First-principles data

Formula	Symmetry	Functional	Total magnetic moment per atom [μB/atom]
KTl2NiBr6	P21/c	r2SCAN+U+rVV10	0.0